Calculated properties

- Sc$_2$Cr$_2$O$_7$ (#12): r2SCAN+U total magnetic moment 0.00 μB per formula unit
- Cs2UBr5Cl (I4mm, No. 107): r2SCAN+U net magnetic moment 2.00 μB/formula unit
- Zr5HgBi3 (P63/mcm): r2SCAN meta-GGA net moment per formula unit 0.00 μB
- BaIrPtO$_6$ (#149): mTASK (remark: other calculations of this phase find no net moment) magnetic moment 3.00 μB/formula unit
- HfMo$_2$Al$_4$ (#139): r2SCAN meta-GGA net magnetic moment 0.00 μB/formula unit
- Na$_2$Si$_2$H (#15): r2SCAN meta-GGA total magnetic moment 0.00 μB/formula unit
- Cs$_3$CaSn$_2$Br$_9$ (#46): r2SCAN+rVV10 magnetic moment per formula unit 0.00 μB
- BiSbS$_3$ (#12): r2SCAN meta-GGA magnetic moment 0.00 μB per formula unit
- Fe$_4$BiP (#99): SCAN magnetic moment per formula unit 0.00 μB
- LiOH·H$_2$O (#46): r2SCAN+D4 total magnetic moment 0.00 μB per formula unit
- VNi7 (Fm-3m): r2SCAN meta-GGA net moment per formula unit 2.38 μB
- BaThF6 (P-6): PBE0 magnetic moment per formula unit 0.00 μB
- Y$_2$ThSi$_{12}$O$_4$ (#166): r2SCAN meta-GGA total magnetic moment 0.00 μB per formula unit
- Si$_2$BP (#29): r2SCAN meta-GGA total spin moment per formula unit 0.00 μB
- VO2F (Cc): r2SCAN+U+rVV10 magnetic moment 0.00 μB/formula unit
- Co$_4$Pt (#87): DFT (PBEsol) total magnetic moment per formula unit 6.97 μB
- MnSiN$_2$ (#33): r2SCAN meta-GGA total spin moment 0.00 μB/formula unit
- Zr$_4$CuPd$_3$Al$_4$ (#10): r2SCAN meta-GGA (remark: another spin order may be lower) total magnetic moment per formula unit 3.82 μB
- CaGe$_4$O$_9$ (#5): r2SCAN+rVV10 magnetic moment 0.00 μB/formula unit
- KBiS$_2$ (#227): r2SCAN meta-GGA total magnetic moment per formula unit 0.00 μB
- gamma-Ge$_3$N$_4$: r2SCAN meta-GGA magnetic moment 0.00 μB/formula unit
- ErCuPb (#186): MS0 (remark: other calculations of this phase find no net moment) net moment 2.92 μB/formula unit
- TaCo$_2$IrH (#123): r2SCAN meta-GGA net moment 0.93 μB/formula unit
- VMoSe$_4$ (#187): PBE+D3(BJ) total magnetic moment 0.86 μB per formula unit